Calculated properties

[HSE06] C10H10CuN6O6 (#2): sizes of the largest moments within atomic spheres (Cu) = 0.72 μB
[GGA-PBEsol] rock-salt CoO (#225), +1.6% biaxial strain in (110), no Poisson relaxation (remark: not the ground state): mean Fermi velocity = 1.198 10⁵ m/s, largest spin moment on one atom = 2.482 μB, mean in-plane stress, positive in tension = 4.701 GPa [experiment: unstrained CoO (rock salt, Fm-3m): ordered moment = 3.8 μB (for Co)]
[r²SCAN] Ti3BBi (#63): interband ε2 (3 eV) = 14, interband ε2 (5 eV) = 11
[AM05] Cr2S3 (R-3c): largest spin moment on one atom = 2.980 μB [experiment: Cr2S3 (β, R-3): ordered moment = 1.82 μB (for Cr, 4.2 K, Cr III site)]
[r2SCAN + SOC] CuAuGa2S4 (copper gold gallium sulfide) (#82), holes in the valence band (remark: The undoped crystal's own electrons and holes change the coefficient by 10 μV/K or more up to 10¹⁹ per cm³ at 900 K, and the second set's often at heavier doping and lower temperature too. Those values hang on the gap, and on giving electrons and holes the same relaxation time. r2SCAN usually makes a gap too narrow. HSE06 gives these bands a gap of 1.59 eV): Seebeck coefficient at 600 K (doping 1e+18 per cm³) = 681 μV/K, Seebeck coefficient at 600 K (doping 1e+19 per cm³) = 486 μV/K, Seebeck coefficient at 600 K (doping 1e+20 per cm³) = 297 μV/K, Seebeck coefficient at 600 K (doping 1e+21 per cm³) = 142 μV/K
[GGA-PBEsol] CdY3N (cadmium yttrium nitride) (#221): volume = 21.7 Å³ per atom
[evGW0@PBEsol] Ca2HfTiO6 (calcium hafnium titanium oxide) (#87), at 6 gigapascals: computed smallest direct gap = 5.429 eV
[HSE06 + SOC] Al2O3 (Pna21), holes (remark: The holes are so heavy that they may hop rather than move in bands, which the calculation assumes): Seebeck coefficient at 900 K (doping 1e+18 per cm³) = 860 μV/K, Seebeck coefficient at 900 K (doping 1e+19 per cm³) = 662 μV/K, Seebeck coefficient at 900 K (doping 1e+20 per cm³) = 463 μV/K, Seebeck coefficient at 900 K (doping 1e+21 per cm³) = 264 μV/K
[r2SCAN and HSE06] GdBi2O4Br (#123): strongest infrared line = 265 cm-1, strongest infrared line's intensity = 4669 km/mol, total infrared intensity = 7109 km/mol, highest polar longitudinal frequency = 532 cm-1
[GGA-PBEsol] intermetallic Ba2Au6In (#225) (remark: doubtful): density of states within about 0.2 eV of the Fermi level = 0.279 states/eV per atom
[GGA-PBEsol] intermetallic ZrMg2Ga (#139): energy of formation = -0.12 eV per atom
[r²SCAN] CaAu2(SO4)4 (C2/m), at 300 K: frequency below which heat is carried in 100 nm grains (50%) = 63 cm-1, frequency below which heat is carried in 100 nm grains (90%) = 402 cm-1